{"compound": "La5Au", "space_group": "P4/mmm", "method": "r2SCAN", "cell parameter a [Å]": 3.825, "cell parameter along the c axis [Å]": 13.66, "ρ_calc [g/cc]": 7.410, "average nearest-neighbor distance [Å]": 3.469, "shortest interatomic contact [Å]": 3.243}
{"compound": "ThHf6ZrO16", "space_group": "P-42m", "method": "r2SCAN", "heat of formation [eV per atom]": -3.75}
{"compound": "Ta2PdS6", "space_group": "C2/m", "method": "r2SCAN+rVV10", "C11 [GPa]": 41.9, "C12 [GPa]": 11.9, "C13 [GPa]": 20.4, "C22 [GPa]": 211, "C23 [GPa]": 33.3, "C33 [GPa]": 186}
{"compound": "SrLaSbTe", "space_group": "R3m", "system": "Sb_{Te}", "method": "r2SCAN+rVV10 with HSE06 band edges", "acceptor ionization energy (0/−) [eV]": 0.03, "(0/−) CTL below the CBM [eV]": 0.89}
{"compound": "Ti4Pd4Zn", "space_group": "I4/mmm", "method": "r2SCAN", "calculated electronic band gap [eV]": 0.00}
{"compound": "Ca6TaSO7", "space_group": "F-43m", "method": "PBEsol", "heat of formation [eV per atom]": -2.76}
{"compound": "PtAu5", "space_group": "Cmmm", "system": "ε_biax = -2.4% in the (100) plane", "method": "HSE06", "cell volume per atom [Å³/atom]": 17.0}
{"compound": "La2Ir4GaAs3", "space_group": "P-4m2", "method": "r2SCAN", "optical dielectric constant (real part, 633 nm)": 3.3, "imaginary part of the dielectric constant at a wavelength of 633 nm": 15}
{"compound": "Fe2HBr6", "space_group": "P-1", "method": "r2SCAN+U+rVV10", "splitting between the top valence band and the next same-spin band [eV]": 0.06}
{"compound": "F as an interstitial at the interface of Al0.5Ga0.5As on GaAs(001)", "system": "1.56×10¹⁴ per cm²", "method": "r2SCAN", "interfacial segregation energy relative to bulk GaAs [eV]": -0.85, "interfacial segregation energy relative to bulk Al0.5Ga0.5As [eV]": -0.06, "partition energy in Al0.5Ga0.5As relative to GaAs [eV]": -0.79}
{"compound": "TiSiO4", "space_group": "F-43m", "system": "+3% equibiaxial strain in (001), other strain components zero", "method": "rigid-ion Morse (force field)", "ΔE vs. the undeformed cell [meV atom⁻¹]": 24.28, "average in-plane stress (tensile positive) [GPa]": 6.107}
{"compound": "Pt6InAl", "space_group": "P4/mmm", "method": "r2SCAN", "bulk modulus B0 [GPa]": 232}